r2SCAN meta-GGA run on RuIrO4 in I41md finished: critical temperature for antiferromagnetic order = 292 K, mean-field ordering temperature = 384 K, Weiss temperature = -119 K, spin wave (SW) bandwidth WSW = 459 meV
MVS run on Sn4Ag3Co in P-3m1, no. 164 finished: electronic DOS in a window of about ±0.2 eV centered on the Fermi energy = 0.389 states/eV per atom
r²SCAN+rVV10 with HSE06 band edges run on cubic Si(111)/rhombohedral RbTmO2(10-14) stack (remark: 4f levels left out) finished: valence band offset ΔEv (positive if lower in RbTmO2) = 2.29 eV, conduction band offset ΔEc (positive if lower in RbTmO2) = -1.71 eV
PET-OMat-S (machine-learned potential) run on TlCu4Mg in F-43m, no. 216 finished: VRH shear modulus G = 29.89 GPa, Young's modulus (Voigt–Reuss–Hill average) = 80.05 GPa, c11 = 114.4 GPa, c12 = 67.01 GPa, c44 = 34.93 GPa, Voigt-Reuss-Hill Poisson ratio ν_VRH = 0.339
HSE06+D3 run on zinc-blende cadmium selenide in F-43m, no. 216 finished: theoretical minimum direct energy gap = 1.58 eV, theoretical band-gap energy (incl. SOC) = 1.45 eV, density = 5.73 g/cm3, energy relative to competing phases = -348 meV/atom; vs expt.: band gap = 1.7 eV (zincblende, 300 K), density = 5.66 g/cm³ (zinc blende)
r2SCAN meta-GGA run on Np3BiK4O12 in C2/m, no. 12 finished: density = 6.63 g/cm3
r2SCAN meta-GGA run on Pd4Ag3Ga in I4/mmm finished: colour parameter L* = 81, a* (CIELAB colour) = 0.00, b* value = 4, chroma in the CIE L*a*b* colour space = 4
r2SCAN meta-GGA run on Ga5ZnCo2 in P42/m, no. 84 (remark: metallic, and in good metals electrons carry most of the heat) finished: ratio of bulk modulus to shear modulus = 1.58, compressional wave velocity = 5.36 km/s, sound velocity vT (shear mode) = 3.14 km/s, average sound velocity = 3.48 km/s, Debye temperature = 418 K, κL,min = 1.1 W m-1 K-1
r²SCAN+rVV10 run on rock-salt LaTe in Fm-3m, (110) surface, ending in half a plane of LaTe over LaTe finished: isotropic surface stress f (tensile positive) = 0.8 N/m
HSE06 hybrid DFT run on TiIn8CaNa10S20 in P2/m, no. 10 finished: energy relative to competing phases = 23 meV/atom
r²SCAN+rVV10 with HSE06 band edges run on Ga4GeSb2Te in I-42m, no. 121, chromium dopant on a gallium site finished: number of unpaired electrons per defect of charge 0 = 3, number of unpaired electrons per defect of charge -1 = 4
r2SCAN meta-GGA run on FeMn2Ge3 in Cmmm, no. 65 finished: EFM − E_min (minimum over collinear and non-collinear orders) = 0.0 meV per magnetic atom